Calculated properties

Within MACE-MPA-0 (machine-learned potential), B2 Ge1 Hg1 O6 in #148 is found to have a bulk elastic modulus of 128 GPa.
Within DFT (r2SCAN), Fe1 Ga4 Ni1 Sc2 in #38 is found to have a ħω_p of 3.41 eV, a Fermi velocity vF (rms) of 3.98 ×10⁵ m/s, an interconnect figure of merit ρλ of 18.8 ×10⁻¹⁶ Ω m², a smallest principal plasma frequency of 2.86 eV, an ωp,max of 3.81 eV and a product of resistivity and electron mean free path along the most favourable axis of 16.1 ×10⁻¹⁶ Ω m².
Cr1 F4 in #15 was studied in r²SCAN+U+rVV10, where its net magnetic moment μ equals 0.00 Bohr magnetons per atom.
Cd1 N4 Ni1 Sn2 in #17 (2/2 superlattice) was studied in DFT (r2SCAN), where its optical reflectance for 589 nm light equals 23.92 %, its n(589 nm) equals 2.646, its optical constant k at λ = 589 nm equals 0.786, its n(193 nm) equals 2.120 and its optical constant k at λ = 193 nm equals 1.089.
S1 Te2 Y1 in #63 was studied in hybrid DFT (HSE06), where its computed energy band gap equals 0.00 eV.
Ba1 O6 S2 Sr1 in #148 was studied in DFT (PBEsol), where its lowest zone-center optical phonon frequency (negative if imaginary) equals 27.95 cm-1, its mean clamped-ion dielectric constant equals 2.963, its static refractive index n(0) averaged over directions equals 1.722 and its optical birefringence (extraordinary minus ordinary) equals -0.086.
C7H5N3O6 in #2 was studied in r²SCAN+rVV10, where its average atomic basin volume of carbon from Bader analysis equals 9.4 Å3, its average atomic basin volume of hydrogen from Bader analysis equals 5.9 Å3, its average atomic basin volume of oxygen from Bader analysis equals 15.6 Å3 and its average atomic basin volume of nitrogen from Bader analysis equals 6.5 Å3.
Au2 P1 Rb1 S4 in #23 was studied in r²SCAN+rVV10, where its mh* along b equals 0.41 m_e, its c-axis hole effective mass equals 0.54 m_e and its hole eff. mass (a direction) equals 1.8 m_e.
Within DFT (r2SCAN), F3 Mg3 N1 in #221 is found to have a ρ_calc of 3.21 g/cm3, an E_compound − E_competing phases of -15 meV/atom and a cohesive energy of 4.61 eV atom⁻¹. In experiments on it, the density is 3.18 g/cm³ (cubic, X-ray density, powder X-ray diffraction).
Within DFT (r2SCAN), Fe1 S1 Se1 in #198 is found to have a ΔE(VB1–VB2) of 0.00 eV.
Ba2 Ga1 S5 Sb1(010) surface in #62 (Ba-terminated, with S beneath) was studied in r²SCAN+rVV10, where its direction-averaged surface stress (tensile positive) equals 0.0 N/m.
Within DFT (r2SCAN), Ga5 Mg6 Sn1 in #65 is found to have a reflectance at a wavelength of 450 nm of 75 %, a reflectance at a wavelength of 550 nm of 70 %, a reflectance at a wavelength of 633 nm of 74 % and a reflectance at a wavelength of 650 nm of 73 %.